When monoclinic HgBeS2 (#8) is calculated with r2SCAN meta-GGA, the distance to the convex hull is 78 meV atom⁻¹, the E_coh per atom is 3.20 eV atom⁻¹, the mass density is 5.88 g cm⁻³ and the DFT+SOC formation energy is -0.662 eV atom⁻¹.

We ran r²SCAN+rVV10 on monoclinic CdPoAt (#12) and found that its distance to the convex hull is 25 meV atom⁻¹, its mass density is 7.38 g cm⁻³ and its DFT+SOC formation energy is -0.251 eV atom⁻¹.

When monoclinic Rb2AgICl4 (#15) is calculated with r²SCAN+rVV10, the distance to the convex hull is 125 meV atom⁻¹, the E_coh per atom is 2.74 eV atom⁻¹, the mass density is 3.25 g cm⁻³ and the DFT+SOC formation energy is -1.301 eV atom⁻¹.

When tetragonal Tl5S2I (#140) is calculated with r²SCAN+rVV10, the distance to the convex hull is 18 meV atom⁻¹, the E_coh per atom is 2.90 eV atom⁻¹, the mass density is 8.25 g cm⁻³ and the DFT+SOC formation energy is -0.400 eV atom⁻¹.

When Sr6PN2I3 (C2/m) is calculated with r²SCAN+rVV10, the distance to the convex hull is 22 meV atom⁻¹, the E_coh per atom is 3.87 eV atom⁻¹, the mass density is 4.61 g cm⁻³ and the DFT+SOC formation energy is -1.432 eV atom⁻¹.

When monoclinic BaSn2S3 (#11) is calculated with r²SCAN+rVV10, the distance to the convex hull is 0.0 meV atom⁻¹, the E_coh per atom is 4.27 eV atom⁻¹, the mass density is 4.84 g cm⁻³ and the DFT+SOC formation energy is -1.198 eV atom⁻¹. Experimentally, BaSn2S3 (α, orthorhombic) has a density of 4.828 g/cm³ (powder, experimental, below X-ray density).

We ran r²SCAN+rVV10 on monoclinic Ca3BiP (#15) and found that its distance to the convex hull is 23 meV atom⁻¹, its E_coh per atom is 3.75 eV atom⁻¹, its mass density is 3.83 g cm⁻³ and its DFT+SOC formation energy is -1.187 eV atom⁻¹.

We ran r2SCAN meta-GGA on rhombohedral Na3Ca3IO8 (#166) and found that its distance to the convex hull is 61 meV atom⁻¹, its E_coh per atom is 4.27 eV atom⁻¹, its mass density is 3.42 g cm⁻³ and its DFT+SOC formation energy is -2.037 eV atom⁻¹.

When CuMnP2O7 (C2) is calculated with r²SCAN+U, the distance to the convex hull is 30 meV atom⁻¹ and the mass density is 3.95 g cm⁻³.

When orthorhombic C2H7NaO4S2 (#33) is calculated with r²SCAN+rVV10, the distance to the convex hull is 94 meV atom⁻¹, the E_coh per atom is 3.98 eV atom⁻¹ and the mass density is 1.75 g cm⁻³.

We ran r²SCAN+rVV10 on triclinic C4H12B10O4 (#2) and found that its distance to the convex hull is 363 meV atom⁻¹, its E_coh per atom is 4.83 eV atom⁻¹ and its mass density is 1.40 g cm⁻³.

We ran r²SCAN+rVV10 on Rb2SrPuBr8 (P2/m) and found that its distance to the convex hull is 101 meV atom⁻¹, its E_coh per atom is 3.48 eV atom⁻¹, its mass density is 4.00 g cm⁻³ and its DFT+SOC formation energy is -1.882 eV atom⁻¹.

We ran r²SCAN+rVV10 on SrAl2Te2Se2 (Cccm) and found that its distance to the convex hull is 27 meV atom⁻¹, its E_coh per atom is 4.04 eV atom⁻¹, its mass density is 4.37 g cm⁻³ and its DFT+SOC formation energy is -1.200 eV atom⁻¹.

We ran r²SCAN+rVV10 on triclinic C11H15N3O3 (#2) and found that its distance to the convex hull is 161 meV atom⁻¹, its E_coh per atom is 4.74 eV atom⁻¹ and its mass density is 1.40 g cm⁻³.

We ran r2SCAN meta-GGA on triclinic Er2CuGe4O12 (#2) (remark: 4f levels left out) and found that its distance to the convex hull is 29 meV atom⁻¹, its mass density is 5.93 g cm⁻³ and its net magnetic moment excluding 4f moments is 1 μB per formula unit.

We ran r2SCAN meta-GGA on rhombohedral Li4Tm3ScSe8 (#166) and found that its distance to the convex hull is 4 meV atom⁻¹ and its mass density is 5.72 g cm⁻³.

We ran r²SCAN+U on monoclinic Cs2Li2PuO4 (#12) and found that its distance to the convex hull is 0.0 meV atom⁻¹ and its mass density is 6.55 g cm⁻³.

We ran r²SCAN+U on monoclinic TlAgPuCl5 (#15) and found that its distance to the convex hull is 53 meV atom⁻¹ and its mass density is 4.92 g cm⁻³.

We ran r²SCAN+rVV10 on orthorhombic K2Ce2S5 (#64) and found that its distance to the convex hull is 41 meV atom⁻¹, its E_coh per atom is 4.78 eV atom⁻¹ and its mass density is 3.83 g cm⁻³.

When Cs2RbK2CuSb2 (R-3m) is calculated with r²SCAN+rVV10, the distance to the convex hull is 7 meV atom⁻¹, the E_coh per atom is 2.25 eV atom⁻¹, the mass density is 4.00 g cm⁻³ and the DFT+SOC formation energy is -0.511 eV atom⁻¹.

When rhombohedral Tl3Y3SnS8 (#166) is calculated with r²SCAN+rVV10, the distance to the convex hull is 37 meV atom⁻¹, the E_coh per atom is 4.67 eV atom⁻¹, the mass density is 5.15 g cm⁻³ and the DFT+SOC formation energy is -1.423 eV atom⁻¹.

We ran r²SCAN+rVV10 on triclinic C15H17N3O3 (#2) and found that its distance to the convex hull is 186 meV atom⁻¹, its E_coh per atom is 4.90 eV atom⁻¹ and its mass density is 1.40 g cm⁻³.

When monoclinic NaIn3I8 (#12) is calculated with r²SCAN+rVV10, the distance to the convex hull is 41 meV atom⁻¹, the E_coh per atom is 2.43 eV atom⁻¹, the mass density is 4.36 g cm⁻³ and the DFT+SOC formation energy is -0.693 eV atom⁻¹.

We ran r²SCAN+rVV10 on orthorhombic YTeBr (#59) and found that its distance to the convex hull is 17 meV atom⁻¹, its E_coh per atom is 4.64 eV atom⁻¹, its mass density is 4.74 g cm⁻³ and its DFT+SOC formation energy is -1.859 eV atom⁻¹.